{"formula": "AuCu", "sg": "C2/m", "xc": "EAM (force field)", "conventional cell volume [Å³]": 57.71, "number of formula units Z": 2}